Computed values

crystal; theory; kn [GPa/nm]; shear stiffness [GPa/nm]; z_min(upper-layer nuclei) − z_max(lower-layer nuclei) [angstrom]
Bi4Te3Se3 homobilayer; r2SCAN+rVV10; 34.0; 15.6; 2.937